First-principles data

Q: What does PBEsol+SOC give for TiCu2 (Cmcm) (remark: doubtful: it includes the strain energy of another functional's geometry)?
A: The total energy with respect to the P6/mmm structure is 5.64 meV/atom.